compound	symmetry	theory	remark	result
Ba(OH)$_2$·H$_2$O	Pmc2$_1$	r²SCAN+rVV10	-	cell volume (Z = 2) 158.9 Å³
Zr$_2$I$_5$Cl	Amm2	HSE06+D3(BJ)	doubtful: this method may have relaxed the cell to another structure than the given one	cell volume 553.9 Å³; number of formula units Z 2; volume per atom 34.62 Å³
Ca$_6$Cd$_2$O	C2/m	r²SCAN+rVV10	-	unit cell volume 495.0 Å³; number of formula units Z 2
LaRuN$_2$	P4/mmm	r2SCAN	-	unit cell volume 56.52 Å³; number of formula units Z 1
SrLaScO$_4$	Cmcm	r2SCAN	-	unit cell volume 422.8 Å³; number of formula units Z 4
Zr$_2$Pd$_9$Ag	P4/mmm	r2SCAN	-	unit-cell volume (12 atoms) 190.3 Å³
Zr$_7$B$_8$N$_3$	R3m	r2SCAN	-	unit cell volume (hexagonal axes) 588.1 Å³; number of formula units Z 3; volume per atom 10.89 Å³
Fe$_2$Co$_3$Ni$_3$	R$\bar{3}$m	PBE	-	cell volume (hexagonal axes, Z = 3) 270.3 Å³; volume per atom 11.26 Å³
half-Heusler TiNiSn	F$\bar{4}$3m	SevenNet-0+D3(BJ) (machine-learned potential)	-	unit cell volume 202.5 Å³; number of atoms in the cell 12; volume per atom 16.88 Å³
MgAg$_2$PbS$_4$	P$\bar{4}$2m	PBEsol	-	unit cell volume (Z = 1) 191.6 Å³
ZrFe$_6$Ge$_6$	P6/mmm	PBEsol	-	unit cell volume 169.3 Å³; number of atoms in the cell 13; volume per atom 13.02 Å³
ordered Mg$_{0.5}$Zn$_{1.5}$Ni	P6/mmm	PBEsol	-	unit cell volume (6 atoms) 83.80 Å³
AlSn$_3$Cu$_2$	Fmm2	r2SCAN	-	unit cell volume 458.0 Å³; number of atoms in the cell 24
Ba2CdZrO5	Ima2	r2SCAN	-	volume of the unit cell 609.1 Å³; number of formula units Z 4
Ag$_2$HgSiS$_2$Te$_2$	Fmm2	LDA	-	unit cell volume (Z = 4) 815.7 Å³
CrHfS2	Cmcm	r2SCAN	-	unit-cell volume (Z = 4) 268.2 Å³
Ta$_4$W$_5$	P$\bar{3}$m1	PET-OMat-S (machine-learned potential)	-	volume of the conventional unit cell 152.8 Å³; number of atoms in the cell 9
ordered Mg$_{0.4}$Zn$_{0.6}$Te	I$\bar{4}$m2	PBEsol	-	volume of the unit cell 600.4 Å³; number of atoms in the cell 20; volume per atom 30.02 Å³
Cs$_2$TlCl$_5$	I4mm	AM05	-	cell volume 622.0 Å³; number of atoms in the cell 16; volume per atom 38.87 Å³
TaIr$_2$Cu	P4/mmm	r2SCAN	-	unit-cell volume (4 atoms) 57.38 Å³
InAlPAs	Pmm2	LDA	-	volume of the conventional unit cell 93.44 Å³; number of formula units Z 1
Zr2PdAl2	P4/mbm	N12	-	unit cell volume 183.2 Å³; number of formula units Z 2
ScMg$_7$N$_2$	P$\bar{3}$m1	r2SCAN	-	volume of the unit cell (10 atoms) 181.3 Å³
GeAsSe	Pnna	LDA	-	unit-cell volume 573.2 Å³; number of formula units Z 8
NbV$_5$	C2/m	PBEsol	-	unit cell volume (12 atoms) 164.9 Å³
Au$_3$In	Pm$\bar{3}$m	LDA	-	volume of the unit cell (4 atoms) 70.29 Å³; volume per atom 17.57 Å³
Mg$_8$In$_2$Bi	C2/m	r2SCAN	-	unit cell volume 510.2 Å³; number of atoms in the cell 22
YHf$_2$N$_3$	I4/mmm	MS0	-	volume of the conventional unit cell (Z = 2) 147.8 Å³
Mg$_2$Cd$_2$SeTe$_3$	Pm	HSE06	-	unit-cell volume (8 atoms) 261.3 Å³
TlInSeBr6	I-4	PET-OMat-S (machine-learned potential)	-	unit cell volume 603.2 Å³; number of atoms in the cell 18
BaPb$_3$Sn$_2$	P$\bar{3}$m1	r2SCAN	-	conventional cell volume 194.9 Å³; number of formula units Z 1; volume per atom 32.49 Å³
2H-WS2	P63/mmc	r²SCAN+rVV10	-	cell volume V (Z = 2) 108.4 Å³